{"compound": "K3VO2(SO4)2", "space_group": "P2_1", "method": "r2SCAN", "maximum polar-mode LO frequency ωLO [cm^-1]": 1295}
{"compound": "NbP2S6", "space_group": "P1", "method": "r2SCAN+rVV10 and HSE06", "maximum polar-mode LO frequency ωLO [cm^-1]": 624}
{"compound": "NdScO3", "space_group": "Pnma", "method": "r2SCAN", "maximum polar-mode LO frequency ωLO [cm^-1]": 663}
{"compound": "Ag2ZrF7", "space_group": "C2/c", "method": "r2SCAN and HSE06", "maximum polar-mode LO frequency ωLO [cm^-1]": 544}
{"compound": "Ba2SrMoO6", "space_group": "I4/m", "method": "r2SCAN", "remark": "has imaginary modes", "maximum polar-mode LO frequency ωLO [cm^-1]": 702}
{"compound": "Y2AgBiO6", "space_group": "R3", "method": "r2SCAN", "maximum polar-mode LO frequency ωLO [cm^-1]": 595}
{"compound": "Sr3Ge2B6O16", "space_group": "P-1", "method": "r2SCAN", "maximum polar-mode LO frequency ωLO [cm^-1]": 1432}
{"compound": "Sr5Ag2O8", "space_group": "I4/mmm", "method": "r2SCAN", "maximum polar-mode LO frequency ωLO [cm^-1]": 600}
{"compound": "Cs2DyCl5", "space_group": "Pnma", "method": "r2SCAN and r2SCAN+rVV10", "remark": "has imaginary modes", "maximum polar-mode LO frequency ωLO [cm^-1]": 300}
{"compound": "TiV3O9", "space_group": "Cc", "method": "r2SCAN+U and HSE06", "maximum polar-mode LO frequency ωLO [cm^-1]": 1018}
{"compound": "IrTaO4", "space_group": "I4_1md", "method": "r2SCAN", "maximum polar-mode LO frequency ωLO [cm^-1]": 837}
{"compound": "RbZn4P3", "space_group": "P4/mmm", "method": "r2SCAN", "maximum polar-mode LO frequency ωLO [cm^-1]": 317}
{"compound": "Ho3SbO3", "space_group": "C2/m", "method": "r2SCAN", "maximum polar-mode LO frequency ωLO [cm^-1]": 590}
{"compound": "MgZnO2", "space_group": "P3m1", "method": "r2SCAN", "maximum polar-mode LO frequency ωLO [cm^-1]": 737}
{"compound": "β-BiB3O6", "method": "r2SCAN", "maximum polar-mode LO frequency ωLO [cm^-1]": 1453}
{"compound": "CuZrTiO5", "space_group": "P212121", "method": "r2SCAN and HSE06", "maximum polar-mode LO frequency ωLO [cm^-1]": 830}
{"compound": "TlBiSe2", "space_group": "R-3m", "method": "r2SCAN and r2SCAN+rVV10", "maximum polar-mode LO frequency ωLO [cm^-1]": 160}
{"compound": "perovskite SrHfS3", "space_group": "Pnma", "method": "r2SCAN", "maximum polar-mode LO frequency ωLO [cm^-1]": 366}
{"compound": "BaMn2V2O8", "space_group": "R-3", "method": "r2SCAN+U and HSE06", "maximum polar-mode LO frequency ωLO [cm^-1]": 969}
{"compound": "NaAlO2", "space_group": "P4_12_12", "method": "r2SCAN", "maximum polar-mode LO frequency ωLO [cm^-1]": 930}
{"compound": "Ba3Fe2RhO9", "space_group": "P-3m1", "method": "r2SCAN+U and HSE06", "maximum polar-mode LO frequency ωLO [cm^-1]": 713}
{"compound": "Mn2SiSe4 olivine", "method": "r2SCAN and PBEsol+U", "maximum polar-mode LO frequency ωLO [cm^-1]": 455}
{"compound": "Ba5Bi3F", "space_group": "I4/mcm", "method": "r2SCAN and r2SCAN+rVV10", "maximum polar-mode LO frequency ωLO [cm^-1]": 249}
{"compound": "Ca4BiNTe", "space_group": "Cmcm", "method": "r2SCAN and r2SCAN+rVV10", "maximum polar-mode LO frequency ωLO [cm^-1]": 440}
{"compound": "C4H6CoO6", "space_group": "P2_1/c", "method": "r2SCAN+U+rVV10 and HSE06", "maximum polar-mode LO frequency ωLO [cm^-1]": 3260}
{"compound": "InOCl", "space_group": "Pmmn", "method": "r2SCAN and r2SCAN+rVV10", "maximum polar-mode LO frequency ωLO [cm^-1]": 610}
{"compound": "NH4CsF2", "space_group": "Pnma", "method": "r2SCAN", "maximum polar-mode LO frequency ωLO [cm^-1]": 3269}
{"compound": "SrCaMgSbP", "space_group": "Cmc2_1", "method": "r2SCAN and r2SCAN+rVV10", "maximum polar-mode LO frequency ωLO [cm^-1]": 346}
{"compound": "ZnMnSn2O6", "space_group": "R3", "method": "r2SCAN+U and HSE06", "maximum polar-mode LO frequency ωLO [cm^-1]": 654}
{"compound": "Li2O", "space_group": "Pnma", "method": "r2SCAN", "maximum polar-mode LO frequency ωLO [cm^-1]": 747}
{"compound": "α-ZrI2", "space_group": "P21/m", "method": "r2SCAN and r2SCAN+rVV10", "maximum polar-mode LO frequency ωLO [cm^-1]": 226}
{"compound": "Ba2Ag2TeSeF2", "space_group": "P4mm", "method": "r2SCAN", "maximum polar-mode LO frequency ωLO [cm^-1]": 325}